DFT results

Crystal; Space group; Functional; Result
alpha-PbO2-type GeO₂; -; PBEsol; "volume of the unit cell 110.9 Å³; number of formula units Z 4; volume per atom 9.243 Å³"
tetragonal Ba₃Pb₅O₈; I4mm, no. 107; r2SCAN; "volume of the unit cell 645.3 Å³; number of formula units Z 2"
tetragonal NaCuTe; P4/nmm, no. 129; PET-OMAD-S (machine-learned potential); "volume of the unit cell 132.5 Å³; number of formula units Z 2; volume per atom 22.08 Å³"
cubic Ru₇Al; Fm3̄m, no. 225; GFN1-xTB (tight binding); "volume of the unit cell 429.9 Å³; number of formula units Z 4"
Mg2Zn2S3Se; P3m1; PET-MAD-S 1.6 (machine-learned potential); "volume of the unit cell 175.6 Å³; number of formula units Z 1"
Sr3CaHgSi; P21/m; r2SCAN; "volume of the unit cell 407.9 Å³; number of formula units Z 2"
InRhBr6; C2; MACE-MPA-0+D3(BJ) (machine-learned potential); "volume of the unit cell 458.1 Å³; number of atoms in the cell 16"
cubic LiNi₂Sn; Fm3̄m, no. 225; vdW-DF-cx; "volume of the unit cell (Z = 4) 214.8 Å³; volume per atom 13.42 Å³"
Li4SrN2; I41/amd; r2SCAN; volume of the unit cell (Z = 4) 387.2 Å³
monoclinic NiAl₂O₄; Cm, no. 8; r2SCAN+U; volume of the unit cell (Z = 20) 1308 Å³
rhombohedral NbHfC₂; R3̄m, no. 166; PBE; "volume of the unit cell (hexagonal axes) 142.3 Å³; number of formula units Z 3; volume per atom 11.86 Å³"
Al4P3N; P-43m; PBEsol; "volume of the unit cell 138.9 Å³; number of formula units Z 1"